{"compound": "Cu3Rh2Pt intermetallic", "space_group": "P3m1, trigonal", "method": "mBEEF", "ΔE_f [eV/atom]": 0.02}
{"compound": "zinc tungsten nitride Zn3WN4", "space_group": "P-43m, cubic", "method": "r2SCAN meta-GGA", "ΔE_f [eV/atom]": -0.39}
{"compound": "CdLi2SiTe4", "space_group": "P1, triclinic", "method": "SevenNet-0 (machine-learned potential)", "ΔE_f [eV/atom]": -0.49}
{"compound": "TiTeO4", "space_group": "Pna2_1, orthorhombic", "method": "r2SCANh", "ΔE_f [eV/atom]": -2.10}